Calculated properties

According to r2SCAN, ordered ScMg₀.₅Hg₀.₅ (Fm3̄m) has a bare conduction-electron plasma energy Ep of 2.28 eV, a lowest plasmon energy of 11.84 eV, a percentage of solar radiation absorbed by an opaque slab of 48 %, a T_vis of a 10 nm film of 33 % and an interband ε2 averaged over 800–2500 nm of 30. According to r²SCAN+rVV10, Ba₂YAg₃Bi₄ (P4̄m2) has a bare conduction-electron plasma energy Ep of 3.44 eV, a lowest principal unscreened plasma frequency of 1.14 eV, a lowest plasmon energy of 10.82 eV, a percentage of solar radiation absorbed by an opaque slab of 53 %, a T_vis of a 10 nm film of 35 % and a width of the hyperbolic frequency range of 0.45 eV. According to r2SCAN, LaPd₃Ge (Cmcm) has a bare conduction-electron plasma energy Ep of 3.63 eV, a lowest principal unscreened plasma frequency of 2.88 eV, a lowest plasmon energy of 10.25 eV, a negative of the ratio of the real to the imaginary part of the permittivity at 633 nm of 0.10, a percentage of solar radiation absorbed by an opaque slab of 44 % and a T_vis of a 10 nm film of 29 %. According to r2SCAN, ScPd₃Zn₂ (Cmmm) has a bare conduction-electron plasma energy Ep of 4.30 eV, a lowest principal unscreened plasma frequency of 2.73 eV, a lowest plasmon energy of 11.57 eV, a percentage of solar radiation absorbed by an opaque slab of 42 %, a T_vis of a 10 nm film of 23 % and a width of the hyperbolic frequency range of 0.00 eV. According to r2SCAN, Y₃IrS₂ (I4/mmm) has a bare conduction-electron plasma energy Ep of 4.19 eV, a lowest principal unscreened plasma frequency of 2.90 eV, a lowest plasmon energy of 1.61 eV, a width Δ(ħω) of the transparency band above the plasmon of 0.00 eV, a percentage of solar radiation absorbed by an opaque slab of 55 % and a T_vis of a 10 nm film of 55 %. At the r2SCAN level, ZrCu₂Ga₃ (Cmmm) shows a bare conduction-electron plasma energy Ep of 5.72 eV, a lowest principal unscreened plasma frequency of 4.15 eV, a lowest plasmon energy of 15.12 eV, a percentage of solar radiation absorbed by an opaque slab of 41 %, a T_vis of a 10 nm film of 21 % and a width of the hyperbolic frequency range of 0.00 eV. At the r2SCAN level, LaMgPd₂Ga₂ (P3̄m1) shows a bare conduction-electron plasma energy Ep of 4.72 eV, a lowest principal unscreened plasma frequency of 3.74 eV, a lowest plasmon energy of 13.10 eV, a negative of the ratio of the real to the imaginary part of the permittivity at 633 nm of 0.63, a percentage of solar radiation absorbed by an opaque slab of 38 % and a T_vis of a 10 nm film of 35 %. At the r2SCAN level, Sc₃ZrCo₄ (P4/mmm) shows a bare conduction-electron plasma energy Ep of 4.61 eV, a lowest principal unscreened plasma frequency of 4.54 eV, a lowest plasmon energy of 14.05 eV, a percentage of solar radiation absorbed by an opaque slab of 50 %, a T_vis of a 10 nm film of 24 % and a width of the hyperbolic frequency range of 0.00 eV. According to r2SCAN, La₃RuN (Pnma) has a bare conduction-electron plasma energy Ep of 2.37 eV, a lowest principal unscreened plasma frequency of 1.88 eV, a lowest plasmon energy of 11.17 eV, a percentage of solar radiation absorbed by an opaque slab of 49 %, a T_vis of a 10 nm film of 27 % and a width of the hyperbolic frequency range of 0.00 eV. At the r2SCAN level, Y4CoRh3 (P4/mmm) shows a bare conduction-electron plasma energy Ep of 3.53 eV, a lowest principal unscreened plasma frequency of 3.36 eV, a lowest plasmon energy of 10.47 eV, a negative of the ratio of the real to the imaginary part of the permittivity at 633 nm of 0.28, a percentage of solar radiation absorbed by an opaque slab of 43 % and a T_vis of a 10 nm film of 38 %. At the r2SCAN level, AlTeS2 (R-3m) shows a bare conduction-electron plasma energy Ep of 4.18 eV, a lowest principal unscreened plasma frequency of 1.26 eV, a lowest plasmon energy of 2.59 eV, an interband absorption edge of 1.01 eV, a width Δ(ħω) of the transparency band above the plasmon of 0.00 eV and a percentage of solar radiation absorbed by an opaque slab of 52 %. According to r2SCAN, CaYAu₆ (C2/m) has a bare conduction-electron plasma energy Ep of 5.73 eV, a lowest principal unscreened plasma frequency of 5.38 eV, a lowest plasmon energy of 11.35 eV, a negative of the ratio of the real to the imaginary part of the permittivity at 633 nm of 1.7, a percentage of solar radiation absorbed by an opaque slab of 29 % and a T_vis of a 10 nm film of 47 %. At the r2SCAN level, Hf₄SnPN₂ (P6̄m2) shows a bare conduction-electron plasma energy Ep of 4.60 eV, a lowest principal unscreened plasma frequency of 2.84 eV, a lowest plasmon energy of 17.10 eV, a percentage of solar radiation absorbed by an opaque slab of 41 %, a T_vis of a 10 nm film of 20 % and a width of the hyperbolic frequency range of 0.00 eV. According to r2SCAN, HfZrRh (P4/nmm) has a bare conduction-electron plasma energy Ep of 4.06 eV, a lowest principal unscreened plasma frequency of 3.30 eV, a lowest plasmon energy of 13.43 eV, a percentage of solar radiation absorbed by an opaque slab of 41 %, a T_vis of a 10 nm film of 18 % and a width of the hyperbolic frequency range of 0.00 eV. According to r2SCAN, Sr₂LaGe₆ (P6/mmm) has a bare conduction-electron plasma energy Ep of 4.50 eV, a lowest principal unscreened plasma frequency of 3.54 eV, a lowest plasmon energy of 13.32 eV, a negative of the ratio of the real to the imaginary part of the permittivity at 633 nm of 0.29, a percentage of solar radiation absorbed by an opaque slab of 40 % and a T_vis of a 10 nm film of 25 %. According to r2SCAN, V₃Cr₂Ga (P4/mmm) has a bare conduction-electron plasma energy Ep of 2.55 eV, a lowest principal unscreened plasma frequency of 0.80 eV, a lowest plasmon energy of 17.01 eV, a percentage of solar radiation absorbed by an opaque slab of 44 %, a T_vis of a 10 nm film of 14 % and a width of the hyperbolic frequency range of 0.00 eV. At the r2SCAN level, Cu5Au (Cm) shows a bare conduction-electron plasma energy Ep of 7.67 eV, a lowest principal unscreened plasma frequency of 7.10 eV, a negative of the ratio of the real to the imaginary part of the permittivity at 633 nm of 0.94, a percentage of solar radiation absorbed by an opaque slab of 23 %, a T_vis of a 10 nm film of 33 % and a width of the hyperbolic frequency range of 0.00 eV. At the r2SCAN level, Nb₆MoRh (Pm3̄) shows a bare conduction-electron plasma energy Ep of 4.01 eV, a lowest plasmon energy of 10.50 eV, a negative of the ratio of the real to the imaginary part of the permittivity at 633 nm of 0.27, a percentage of solar radiation absorbed by an opaque slab of 31 %, a T_vis of a 10 nm film of 12 % and an interband ε2 averaged over 800–2500 nm of 72. At the r2SCAN level, Ni₇SbP₂ (I4/mmm) shows a bare conduction-electron plasma energy Ep of 4.41 eV, a lowest principal unscreened plasma frequency of 2.84 eV, a lowest plasmon energy of 21.26 eV, a negative of the ratio of the real to the imaginary part of the permittivity at 633 nm of 0.17, a percentage of solar radiation absorbed by an opaque slab of 41 % and a T_vis of a 10 nm film of 30 %. According to r²SCAN+rVV10, ordered ThSb₀.₅As₀.₂₅P₀.₂₅ (P2/m) has a bare conduction-electron plasma energy Ep of 2.68 eV, a lowest principal unscreened plasma frequency of 1.75 eV, a lowest plasmon energy of 15.56 eV, a percentage of solar radiation absorbed by an opaque slab of 54 %, a T_vis of a 10 nm film of 48 % and a width of the hyperbolic frequency range of 0.28 eV. At the r2SCAN level, LiRhPtGa (F4̄3m) shows a bare conduction-electron plasma energy Ep of 6.45 eV, a lowest plasmon energy of 19.68 eV, a negative of the ratio of the real to the imaginary part of the permittivity at 633 nm of 0.20, a percentage of solar radiation absorbed by an opaque slab of 38 %, a T_vis of a 10 nm film of 25 % and an interband ε2 averaged over 800–2500 nm of 18. According to r2SCAN, AuZn₂Sn₄ (R3̄m) has a bare conduction-electron plasma energy Ep of 5.45 eV, a lowest principal unscreened plasma frequency of 4.93 eV, a lowest plasmon energy of 13.04 eV, a negative of the ratio of the real to the imaginary part of the permittivity at 633 nm of 1.1, a percentage of solar radiation absorbed by an opaque slab of 21 % and a T_vis of a 10 nm film of 17 %. At the r2SCAN level, Cu3MnS4 (I-42m) shows a bare conduction-electron plasma energy Ep of 4.00 eV, a lowest principal unscreened plasma frequency of 3.91 eV, a lowest plasmon energy of 1.76 eV, a width Δ(ħω) of the transparency band above the plasmon of 0.33 eV, a percentage of solar radiation absorbed by an opaque slab of 49 % and a T_vis of a 10 nm film of 70 %. According to r2SCAN, YSc₅Pt₆ (Cmmm) has a bare conduction-electron plasma energy Ep of 6.49 eV, a lowest principal unscreened plasma frequency of 6.36 eV, a lowest plasmon energy of 12.01 eV, a negative of the ratio of the real to the imaginary part of the permittivity at 633 nm of 0.72, a percentage of solar radiation absorbed by an opaque slab of 35 % and a T_vis of a 10 nm film of 51 %. According to r2SCAN, Ca₂Ag₃Au₄ (Fmmm) has a bare conduction-electron plasma energy Ep of 4.74 eV, a lowest principal unscreened plasma frequency of 4.49 eV, a lowest plasmon energy of 8.54 eV, a negative of the ratio of the real to the imaginary part of the permittivity at 633 nm of 1.1, a percentage of solar radiation absorbed by an opaque slab of 31 % and a T_vis of a 10 nm film of 39 %. According to r²SCAN+rVV10, Ba₄AuSb₂ (R3̄m) has a bare conduction-electron plasma energy Ep of 1.83 eV, a lowest principal unscreened plasma frequency of 1.77 eV, a lowest plasmon energy of 9.20 eV, a percentage of solar radiation absorbed by an opaque slab of 66 %, a T_vis of a 10 nm film of 38 % and a width of the hyperbolic frequency range of 0.00 eV. According to r2SCAN, Ti₂PdSi₂ (C2/m) has a bare conduction-electron plasma energy Ep of 2.41 eV, a lowest principal unscreened plasma frequency of 2.20 eV, a lowest plasmon energy of 18.44 eV, a percentage of solar radiation absorbed by an opaque slab of 45 %, a T_vis of a 10 nm film of 25 % and a width of the hyperbolic frequency range of 0.00 eV. At the r2SCAN level, SmZn₃ (Pnma) shows a bare conduction-electron plasma energy Ep of 3.43 eV, a lowest principal unscreened plasma frequency of 3.33 eV, a lowest plasmon energy of 13.10 eV, a negative of the ratio of the real to the imaginary part of the permittivity at 633 nm of 0.00, a percentage of solar radiation absorbed by an opaque slab of 40 % and a T_vis of a 10 nm film of 22 %. At the r2SCAN level, ZrSiSe (P4/nmm) shows a bare conduction-electron plasma energy Ep of 2.24 eV, a lowest principal unscreened plasma frequency of 1.17 eV, a lowest plasmon energy of 19.61 eV, a percentage of solar radiation absorbed by an opaque slab of 54 %, a T_vis of a 10 nm film of 32 % and a width of the hyperbolic frequency range of 0.00 eV. At the r2SCAN level, Mg17In12 (I-43m) shows a bare conduction-electron plasma energy Ep of 3.98 eV, a lowest plasmon energy of 11.41 eV, a negative of the ratio of the real to the imaginary part of the permittivity at 633 nm of 1.5, a percentage of solar radiation absorbed by an opaque slab of 16 %, a T_vis of a 10 nm film of 14 % and an interband ε2 averaged over 800–2500 nm of 101. At the r2SCAN level, C15 GdNi₂ shows a bare conduction-electron plasma energy Ep of 3.13 eV, a lowest plasmon energy of 13.14 eV, a negative of the ratio of the real to the imaginary part of the permittivity at 633 nm of 0.19, a percentage of solar radiation absorbed by an opaque slab of 38 %, a T_vis of a 10 nm film of 20 % and an interband ε2 averaged over 800–2500 nm of 51. At the r2SCAN level, Sc₄CuAu₂Ga (R3̄m) shows a bare conduction-electron plasma energy Ep of 4.65 eV, a lowest principal unscreened plasma frequency of 4.55 eV, a lowest plasmon energy of 12.82 eV, a percentage of solar radiation absorbed by an opaque slab of 47 %, a T_vis of a 10 nm film of 39 % and a width of the hyperbolic frequency range of 0.00 eV.